Calculated properties

- Pt2Si3 (P6_3/mmc): RPBE volume of the unit cell 164.5 Å³, number of formula units Z 2
- CaC6 (R-3m): PET-OMat-S (machine-learned potential) unit cell volume (hexagonal axes, Z = 3) 223.0 Å³
- BaSbAs (P2_1/m): DFT-PBEsol cell volume V 187.1 Å³, number of atoms in the cell 6
- layered perovskite Nd2Ti2O7: DFT-r2SCAN cell volume 545.6 Å³, number of formula units Z 4